| Formula | Space group | Functional | Result |
|---|---|---|---|
| CuSCN | Pbca | BLYP | cell volume V (Z = 8) 578.6 Å³ |
| triclinic AuCuInGaTeSe3 | P1, triclinic | GGA-PBEsol | conventional cell volume 202.9 Å³; number of formula units Z 1 |
| Mg2MnZn3 | R-3m | r²SCAN | unit cell volume (hexagonal axes) 293.6 Å³; number of atoms in the cell 18 |
| MgCdHg8S8Se2 | C2 | MACE-MPA-0 (machine-learned potential) | conventional cell volume 1096 Å³; number of formula units Z 2 |
| NbB2 | I41/amd | LDA | volume of the conventional unit cell (Z = 4) 107.0 Å³; volume per atom 8.920 Å³ |
| tetragonal ScIn2Al | P4/mmm, tetragonal | rVV10 | cell volume V (Z = 1) 85.99 Å³ |
| cubic V3MoC3 | I-43m, cubic | r²SCAN | cell volume 570.1 Å³; number of formula units Z 8; volume per atom 10.18 Å³ |
| tetragonal LaW2Si2C | P4/mmm, tetragonal | PET-OMAD-S (machine-learned potential) | cell volume 96.59 Å³; number of formula units Z 1 |
| tetragonal SbB3As4 | P-4m2, tetragonal | HSE06 | cell volume 136.2 Å³; number of atoms in the cell 8; volume per atom 17.02 Å³ |
| tetragonal Bi2Cu2O2TeS | P4mm, tetragonal | r²SCAN | unit cell volume (Z = 1) 142.8 Å³ |
| NbIr3 | Pm-3m | SCAN | cell volume 57.65 Å³; number of atoms in the cell 4; volume per atom 14.41 Å³ |
| rhombohedral Sc2CO | R-3m, rhombohedral | GGA-PBEsol | unit cell volume (hexagonal axes, 12 atoms) 140.0 Å³ |
| CrFeB | P-62m | r²SCAN | unit cell volume (Z = 3) 81.99 Å³; volume per atom 9.110 Å³ |
| cubic NiThO3 | Pm-3m, cubic | r²SCAN+U | unit-cell volume (5 atoms) 56.65 Å³ |
| tetragonal cesium hexachlorotungstate(IV) (Cs2WCl6) | I4/mmm, tetragonal | r²SCAN+rVV10 | conventional cell volume (Z = 2) 529.0 Å³; volume per atom 29.39 Å³ |
| tetragonal Na2HF | P4/mmm, tetragonal | GGA-PBEsol | unit cell volume 51.74 Å³; number of formula units Z 1 |
| orthorhombic La2Pt4ZnAg3 | C222, orthorhombic | r²SCAN+SOC | unit cell volume 408.7 Å³; number of atoms in the cell 20 |
| tetragonal Sr2Pd3MgBi4 | P-4m2, tetragonal | mBEEF | volume of the unit cell (10 atoms) 259.4 Å³; volume per atom 25.94 Å³ |
| orthorhombic potassium scandium tetrafluoride (KScF4) | Cmcm, orthorhombic | r²SCAN | unit cell volume 403.0 Å³; number of atoms in the cell 24 |
| cubic perovskite BiAlO3 | Pm-3m, cubic | LAK | unit cell volume 54.09 Å³; number of atoms in the cell 5 |
| LuAgCuZn3 | Amm2 | r²SCAN | conventional cell volume 196.3 Å³; number of formula units Z 2; volume per atom 16.36 Å³ |
| hexagonal ScSeH | P-6m2, hexagonal | LDA | volume of the conventional unit cell 38.88 Å³; number of formula units Z 1 |
| Ca3GaAs3 | Cmce | r²SCAN+rVV10 | unit cell volume 1392 Å³; number of formula units Z 8 |
| RbAc2CuTeSe3 | Cmcm | r²SCAN | unit cell volume (Z = 4) 1083 Å³ |
| orthorhombic ordered Hf0.75Zr0.25O2 | Pmm2, orthorhombic | GGA-PBEsol | volume of the conventional unit cell 130.4 Å³; number of atoms in the cell 12; volume per atom 10.87 Å³ |
| cubic tin ditelluride (SnTe2) | Fd-3m, cubic | GGA-PBEsol | conventional cell volume (Z = 16) 1459 Å³ |
| alpha-Mg2V2O7 | P21/c | HSE06 | conventional cell volume 515.9 Å³; number of formula units Z 4 |
| cubic LiOsAlSi | F-43m, cubic | GGA-PBE | volume of the unit cell 210.1 Å³; number of formula units Z 4 |
| orthorhombic AlC2N | Pmm2, orthorhombic | PET-OMat-S (machine-learned potential) | volume of the conventional unit cell (4 atoms) 33.40 Å³; volume per atom 8.350 Å³ |
| orthorhombic ordered Ge0.25Si0.75 | Imm2, orthorhombic | PET-MAD-S 1.6 (machine-learned potential) | cell volume V (16 atoms) 332.4 Å³ |
| tetragonal Cs3Mg2F7 | I4/mmm, tetragonal | r²SCAN | unit cell volume (24 atoms) 403.7 Å³ |
| TaNi2 | Immm | r²SCAN-L | unit cell volume 78.66 Å³; number of atoms in the cell 6 |